DFT results

O8 S1 Sb6 (R-3); r2SCAN meta-GGA; effective mass of electrons 0.75 m_e
Al1 In2 P1 Sb2 (Cm); r2SCAN meta-GGA; effective mass of electrons 0.06 m_e
Ir1 S6 Sb3 (P21/m); r2SCAN+rVV10; effective mass of electrons 0.69 m_e
As1 Ca1 I1 Zn1 (R-3m), sheared by +1.8% between the [1-100] and [0001] axes; SOGGA; effective mass of electrons 0.13 m_e